Simulation summary

Q: What does r²SCAN+rVV10 give for La6ZnSe5 in C2/m?
A: The wavelength (dip in reflectance) is 470 nm and the reflectance (dip in reflectance) is 16 %.

Q: What does DFT-r2SCAN give for Ba2Pd6AlSn in C2/m?
A: The states at Fermi level with spin-orbit coupling is 0.34 per eV per atom.

Q: What does DFT-r2SCAN give for SrPd2AsH in Cmcm?
A: The mean Bader charge (Sr) is 1.43 e, the mean Bader charge (Pd) is -0.35 e, the mean Bader charge (As) is -0.37 e and the mean Bader charge (H) is -0.36 e.

Task: estimate the DFT-r2SCAN result for BaPaPN4 in P21/m.
Answer: energy above hull 70 meV/atom, cohesive energy 5.79 eV/atom, density 6.95 g/cm³ and formation energy with spin-orbit coupling -1.382 eV/atom

Q: What does DFT-r2SCAN give for La6SbO12 in R-3 (remark: without LO-TO splitting)?
A: The top optical phonon is 606 cm⁻¹.

Task: estimate the OFR2 result for Cu3Ag in Pm-3m (in the Pt3Ag lattice).
Answer: computed band gap 0.00 eV

Q: What does DFT-r2SCAN give for Hf2PdZnGe2 in Pmc21?
A: The interband ε2 (0.5 eV) is 68, the interband ε2 (0.75 eV) is 31, the interband ε2 (1 eV) is 24, the interband ε2 (1.25 eV) is 20, the interband ε2 (1.5 eV) is 22 and the interband ε2 (2 eV) is 22.

Q: What does r²SCAN + spin-orbit coupling give for cristobalite-like GeSe2 in I-42d?
A: The undoped carriers of each sign (900 K) is 2.8e+15 per cm³.

Q: What does DFT-PBEsol give for MoWB in Cmcm (remark: doubtful)?
A: The Drude plasma energy (mean over directions) is 5.560 eV.

Task: estimate the DFT-r2SCAN result for BaW4O12 in Im-3m.
Answer: net moment 0.00 μB per atom

Task: estimate the DFT-r2SCAN result for kusachiite (Bi2CuO4) (temperature: 600 K).
Answer: cubic forces at classical thermal displacements percent of harmonic 24, four phonon percent of heat carrying phonons scattering 13 and tunnelling percent of conductivity 19

Q: What does DFT-r2SCAN give for Zr4Al3 in P6/mmm?
A: The resistivity from phonons at 300 K (in the basal plane) is 30.58 μΩ cm, the resistivity from phonons at 300 K (along c) is 15.31 μΩ cm, the electron-phonon coupling constant λ is 0.301 and the electrons' mean free path at 300 K is 8.092 nm.
As measured, Zr4Al3 (P6/mmm) has a resistivity of 105.6 μΩ cm (293 K).

Q: What does DFT-HSE06 give for N2O in Pnma?
A: The computed least direct gap is 7.65 eV and the computed band gap with spin-orbit coupling is 7.53 eV.

Task: estimate the r²SCAN with HSE06 band edges result for a Sr interstitial in Sr2Ge3O8 in C2/m (remark: further charges may be stable).
Answer: unpaired electrons (charge +2) 0.00 and unpaired electrons (charge +1) 1

Task: estimate the DFT-PBEsol result for Be2Ge2P3Sb in C2.
Answer: lowest optical phonon at the zone centre (negative if imaginary) 102.3 cm⁻¹

Q: What does DFT-r2SCAN give for La3MgFe8 in R3m?
A: The site moments (Mg) is -0.18 μB.

Q: What does DFT-r2SCAN give for natrolite (Na2Al2Si3O10·2H2O)?
A: The rms displacement along one axis at 298 K (Na) is 0.124 Å, the rms displacement along one axis at 298 K (Al) is 0.077 Å, the rms displacement along one axis at 298 K (H) is 0.201 Å, the rms displacement along one axis at 298 K (Si) is 0.077 Å and the rms displacement along one axis at 298 K (O) is 0.117 Å.

Task: estimate the DFT-HSE06 result for Eu3VO6 in Cmc21.
Answer: computed gap of one spin 5.70 eV

Task: estimate the DFT-r2SCAN result for SrBi2Al2O7 in R32.
Answer: computed least direct gap 3.89 eV and computed band gap with spin-orbit coupling 3.72 eV

Q: What does r²SCAN+rVV10 give for C9H21AuBr5P in Cc?
A: The field gradient Vzz (P) is 4.11 ×10²¹ V/m² and the field gradient's asymmetry (P) is 0.08.

Q: What does DFT-HSE06 give for Sr2Cd2P3 in C2/m?
A: The computed least direct gap is 1.10 eV and the computed band gap with spin-orbit coupling is 1.10 eV.

Task: estimate the DFT-r2SCAN result for MgCdSn2P4 in I-4.
Answer: energy of formation -0.30 eV per atom

Task: estimate the DFT-r2SCAN result for MnP-type WP in Pnma.
Answer: interband ε2 (3 eV) 16 and interband ε2 (5 eV) 13

Q: What does DFT-r2SCAN give for CaRhP2O7 in Imma?
A: The field gradient Vzz (P) is 4.96 ×10²¹ V/m² and the field gradient's asymmetry (P) is 0.72.

Q: What does DFT-r2SCAN give for NiPt3Zn2 in P4/mmm?
A: The field gradient Vzz (Ni) is -6.95 ×10²¹ V/m², the field gradient's asymmetry (Ni) is 0.00, the quadrupole coupling size (Ni) is 27.2 MHz, the highest NQR line (Ni) is 13.6 MHz, the field gradient Vzz (Zn) is 0.08 ×10²¹ V/m² and the field gradient's asymmetry (Zn) is 0.00.

Task: estimate the DFT-r2SCAN result for Y2Cu2Au in C2/m.
Answer: interband ε2 (0.5 eV) 91, interband ε2 (0.75 eV) 60, interband ε2 (1 eV) 42, interband ε2 (1.25 eV) 29, interband ε2 (1.5 eV) 21 and interband ε2 (2 eV) 11

Q: What does DFT-r2SCAN give for MnAu2Zn in P4/mmm?
A: The mean Bader basin volume (Mn) is 11.0 Å³, the mean Bader basin volume (Au) is 20.7 Å³ and the mean Bader basin volume (Zn) is 11.7 Å³.

Q: What does r²SCAN with HSE06 band edges give for Zr substituting for La in double perovskite La2MgGeO6?
A: The zero phonon line (hole capture at charge 0) is 4.96 eV, the relaxation energy (hole capture at charge 0) is 1.07 eV, the mean phonon energy (hole capture at charge 0) is 60 meV, the lower bound on the Huang Rhys factor (hole capture at charge 0) is 17.7, the classical barrier to nonradiative capture (hole capture at charge 0) is 3.54 eV and the emission peak if radiative (hole capture at charge 0) is 3.89 eV.

Task: estimate the DFT-r2SCAN result for NiZnGe in P4/nmm.
Answer: resistivity times mean free path along worst axis 9.70 ×10⁻¹⁶ Ω m²

Task: estimate the r²SCAN+rVV10 result for C20H28CuN10O8 in P-1.
Answer: magnetisation 0.019 T

Q: What does DFT-r2SCAN give for MgGa2Sn in P4/mmm?
A: The nearest neighbours (Ga–Sn) is 3.04 Å and the nearest neighbours (Mg–Ga) is 3.04 Å.

Q: What does DFT-r2SCAN give for NbPdAu in Pnma?
A: The elastic constant (C44) is 118 GPa, the elastic constant (C55) is 54.4 GPa and the elastic constant (C66) is 110 GPa.